DFT results

Crystal, Space group, Functional, Formation energy [eV/atom]
CuTl₂I₂F₂, "P1̄, triclinic", r²SCAN+rVV10, -1.2